1. SrTa2O6 (C2/m): DFT-r2SCAN elastic stiffness C46 15.1 GPa
2. Al2Np2O5 (P4/mmm): DFT-r2SCAN energy above the convex hull 109 meV/atom, cohesion energy 6.45 eV atom⁻¹, density ρ 9.78 g/cm^3, formation energy per atom including spin-orbit coupling -3.046 eV atom⁻¹